Computed values

When HfCoP (P21/m) is calculated with r²SCAN, the states at the Fermi level per eV per atom of its element (Hf 5d) is 0.33, the states at the Fermi level per eV per atom of its element (Co 3d) is 0.47 and the states at the Fermi level per eV per atom of its element (P 3p) is 0.069.
When the rhombohedral LaBiO3(10-11) surface (R-3) (film thickness 10.2 Å) is calculated with r²SCAN, the surface electron affinity is 2.75 eV.
When Ru5Ir3 (Pmm2) is calculated with r²SCAN, the absorption of a small sphere in water (400 to 700 nm) is 5.9 μm²/μm³ and the absorption of a small sphere in water (700 to 1350 nm) is 2.9 μm²/μm³.
When the triclinic Ag2HgGeSe3S(001) surface (P1) is calculated with r²SCAN (remark: may be polar), the surface energy is 0.32 J/m².